AuSiAs in C2; DFT-r2SCAN; average second-order on-site IFC of Au atoms 174 N/m; average second-order on-site IFC of Si atoms 200 N/m; average second-order on-site IFC of As atoms 192 N/m
NiRh₄Ga₃ in Pmmm; DFT-r2SCAN; ⟨V_Bader⟩(Ni) 10.6 Å³; ⟨V_Bader⟩(Rh) 15.9 Å³; ⟨V_Bader⟩(Ga) 10.6 Å³
NdAsO4 in I41/a; DFT-r2SCAN (remark: without LO-TO splitting); highest phonon wavenumber at q = 0 (without LO–TO splitting) 833 cm⁻¹
CrP, (100) film, approx. thickness 9 Å, V instead of the outermost Cr; DFT-HSE06; calculated electronic band gap 0.00 eV
CaZnGe in P4/nmm; DFT-PBEsol; bulk modulus B 57 GPa
NiRu₂Pt₈ in C2/m; DFT-r2SCAN; nearest-neighbour Ru–Pt distance 2.67 Å; Pt–Pt nearest-neighbor distance 2.70 Å; nearest-neighbour Ni–Pt distance 2.71 Å
K₂ZrBr₄Cl₂ in C2/m; r2SCAN+rVV10 shifted to the HSE06 gap; lowest photon energy with direct absorption coefficient α_dir ≥ 1 μm⁻¹ 4.06 eV; calculated E_onset − E_g 0.19 eV; lowest photon energy with direct absorption coefficient α_dir ≥ 10 μm⁻¹ 4.17 eV; direct-transition absorption coefficient α(589 nm) 0.00 per μm; ideal solar cell efficiency for a 0.5 μm thick absorber with direct absorption only 0.0 %
Mg₄Zr₅ (100) surface in I4/mmm, 14.1 Å thin film; DFT-r2SCAN; average nearest-neighbor distance 3.037 Å; distance between the top and bottom atomic planes of the slab 12.47 Å; min. internuclear distance 2.855 Å
CoPdPt₂ in R-3m; DFT-r2SCAN; unscreened Drude plasma frequency ħω_p 6.89 eV; minimum Drude plasma frequency over polarization directions 4.23 eV; Q_LSP (−ε′/ε″) at 633 nm 0.81; fraction of incident sunlight absorbed by an opaque specimen 26 %; T_lum (film thickness 10 nm) 20 %; hyperbolic window width 0.00 eV
CuPdSe2 in Pmna; DFT-r2SCAN; CIELAB lightness 69; a* value 1; CIE 1976 b* coordinate 7; C* value in CIELAB color space 7
TaMnFeSn in F-43m; SCAN; formation energy from the elements -0.03 eV per atom
GaOF in P41212; DFT-r2SCAN; V_zz at the Ga nucleus -9.60 ×10²¹ V/m²; quadrupole asymmetry parameter for gallium 0.94; absolute value of the nuclear quadrupole coupling constant of gallium 39.7 MHz; highest Ga NQR frequency 22.6 MHz; V_zz at the O nucleus -10.8 ×10²¹ V/m²; quadrupole asymmetry parameter for oxygen 0.15